compound & symmetry & case & theory & result \\
\hline
Zr$_2$Sn$_2$S$_4$SeTe$_3$ & #8 & 1 + 1 superlattice & PBEsol & mean nearest-neighbour (NN) distance of tin for a coordination number of 6 2.841 Å; mean nearest-neighbour (NN) distance of zirconium for a coordination number of 6 2.661 Å \\
Sn2ZrTiS8 & P2/m & - & PBE+D3(BJ) & mean nearest-neighbour (NN) distance of tin for a coordination number of 6 2.572 Å \\